According to r²SCAN, orthorhombic CuErBaS3 [Cmcm] has a phonon entropy at 50 K of 25.8 J/(mol K), a phonon entropy at 100 K of 74.4 J/(mol K), a phonon entropy at 200 K of 153.0 J/(mol K), a phonon entropy at 298 K of 207.0 J/(mol K), a phonon entropy at 600 K of 307.8 J/(mol K) and a phonon entropy at 1000 K of 383.4 J/(mol K).
At the r²SCAN level, monoclinic Ti4Ba2O9F2 [C2/m] shows a phonon entropy at 50 K of 22 J/(mol K), a phonon entropy at 100 K of 83 J/(mol K), a phonon entropy at 200 K of 224 J/(mol K), a phonon entropy at 298 K of 345 J/(mol K), a phonon entropy at 600 K of 604 J/(mol K) and a phonon entropy at 1000 K of 811 J/(mol K).
According to r²SCAN, FeCo2B [Pnma] has a phonon entropy at 50 K of 3.2 J/(mol K), a phonon entropy at 100 K of 19.2 J/(mol K), a phonon entropy at 200 K of 56.8 J/(mol K), a phonon entropy at 298 K of 87.6 J/(mol K), a phonon entropy at 600 K of 150.4 J/(mol K) and a phonon entropy at 1000 K of 200.0 J/(mol K).
At the r²SCAN level, orthorhombic ZnCaSrAsP [Cmc2_1] shows a phonon entropy at 50 K of 18.0 J/(mol K), a phonon entropy at 100 K of 58.5 J/(mol K), a phonon entropy at 200 K of 125.5 J/(mol K), a phonon entropy at 298 K of 171.5 J/(mol K), a phonon entropy at 600 K of 255.5 J/(mol K) and a phonon entropy at 1000 K of 319.0 J/(mol K).